Calculated properties

We ran r2SCAN meta-GGA on Sr2AsCl (R-3m) and found that its mean electron effective mass is 0.46 m_e. When Ni3Ta2Se8 (Pbam) is calculated with r2SCAN meta-GGA, the electronic permittivity is 14.5, the ionic permittivity is 1.78, the refractive index is 3.81, the birefringence is 0.527, the reflectance below the gap is 0.342 and the electronic polarisability is 54.9 Å³ per formula unit. We ran DFT (PBEsol) on Na4K2Rb2Se3S (I4mm) and found that its mean electronic relative permittivity is 3.902, its long-wavelength refractive index (mean over directions) is 1.975 and its birefringence (extraordinary less ordinary index) is -0.007. We ran PET-MAD-S 1.6 (machine-learned potential) on PtLaP (I4_1md) and found that its formation energy is -1.54 eV/atom. When the (121) surface of ZrPd2Zn (Pmmn) is calculated with r2SCAN meta-GGA, the work function is 4.15 eV. We ran r2SCAN meta-GGA on TiNpK2O6 (Fm-3m) and found that its electron density of states mass is 6.9 m_e, its effective density of conduction states at 300 K is 4.6e+20 per cm³, its distance to the next conduction band of its spin is 0.00 eV, its hole density of states mass is 42 m_e, its effective density of valence states at 300 K is 6.7e+21 per cm³ and its distance to the next valence band of its spin is 0.27 eV. When LuYO3 (P63/mmc) is calculated with r2SCAN meta-GGA, the nearest neighbours (Lu–O) is 2.11 Å and the nearest neighbours (Y–O) is 2.33 Å. When Ga3RhNi2Hf3 (P-62m) is calculated with r2SCAN meta-GGA, the interband ε2 (0.5 eV) is 26, the interband ε2 (0.75 eV) is 30, the interband ε2 (1 eV) is 23, the interband ε2 (1.25 eV) is 11, the interband ε2 (1.5 eV) is 18 and the interband ε2 (2 eV) is 19.